Calculations on Sr3Bi2 (I-42d) with r²SCAN+rVV10 yield a formation energy relative to the convex hull of 16 meV atom⁻¹, an atomization energy per atom of 3.28 eV atom⁻¹, a ρ_calc of 5.74 g/cm^3 and a heat of formation with spin-orbit effects included of -1.082 eV atom⁻¹.

Calculations on GeLi4O10SiV2 (P-4m2, No. 115) with r²SCAN+U yield a formation energy relative to the convex hull of 3 meV atom⁻¹ and a ρ_calc of 3.50 g/cm^3.